Computed values

At the r²SCAN level, BaSi6ON8 (Imm2, #44) (remark: signs depend on the cell's orientation) shows a piezoelectric charge constant (d15) of 4.0 pC/N, a piezoelectric charge constant (d24) of -4.2 pC/N, a piezoelectric charge constant (d31) of 3.9 pC/N, a piezoelectric charge constant (d32) of -2.9 pC/N and a piezoelectric charge constant (d33) of 1.7 pC/N. According to r2SCAN+rVV10, SrNdCuSe3 (Cmcm, #63) has a m*_DOS (electrons) of 0.74 m_0, an effective density of states in the conduction band at 300 K of 1.6e+19 cm^-3, an energy distance from the lowest conduction band to the next of 0.34 eV, a m_h* of 0.96 m_0, a valence band DOS mass of 1.3 m_0 and a valence band effective density of states N_v at 300 K of 3.9e+19 cm^-3. According to r²SCAN, Ti4Co2AgIn4 (P2/m, #10) has a heat of formation of -0.25 eV atom⁻¹. According to r²SCAN, Mg2Sn3O8 (P63mc) has a hole effective mass m_h* in the (001) plane of 11 m_0 and a hole effective mass along c of 3.2 m_0.